Simulation summary

Fe2Ni [Cmcm]; DFT-r2SCAN; saturation magnetization: 2.20 T; DOS spin polarization at EF: -63 %
CoRhAs [Pnma]; DFT-r2SCAN; saturation magnetization: 0.25 T; DOS spin polarization at EF: -48 %
FrMnTe2 [C2/c]; r2SCAN+rVV10; saturation magnetization: 0.30 T; DOS spin polarization at EF: 100 %
Li3U3VSe8 [R-3m]; DFT-r2SCAN; saturation magnetization: 0.32 T; DOS spin polarization at EF: 100 %
Ce6US12 [R-3]; r2SCAN+rVV10; saturation magnetization: 0.14 T; DOS spin polarization at EF: 100 %
ScNi4Pt [F-43m]; DFT-r2SCAN; saturation magnetization: 0.29 T; DOS spin polarization at EF: -66 %
Ti2Fe3 [I4/mmm]; DFT-r2SCAN; saturation magnetization: 0.66 T; DOS spin polarization at EF: -19 %
ZnMn2O6 [P-31m]; r2SCAN+U; saturation magnetization: 0.53 T; DOS spin polarization at EF: 100 %
NaCeTi2O6 [R32]; r2SCAN+U; saturation magnetization: 0.10 T
MnTiV2O6 [P1]; r2SCAN+U; saturation magnetization: 0.11 T
RhPd6Pt5 [Immm]; DFT-r2SCAN; saturation magnetization: 0.35 T; DOS spin polarization at EF: -28 %
KNaNp2Br8 [P-1]; r2SCAN+rVV10; saturation magnetization: 0.22 T
RbCuRuCl6 [C2]; r2SCAN+rVV10; saturation magnetization: 0.096 T
K4Y3UTe8 [R-3m]; r2SCAN+rVV10; saturation magnetization: 0.062 T
Ni5In [Cmmm]; DFT-r2SCAN; saturation magnetization: 0.40 T; DOS spin polarization at EF: -64 %
Mg4Zr3 [I4/mmm]; DFT-r2SCAN; saturation magnetization: 0.044 T; DOS spin polarization at EF: -8 %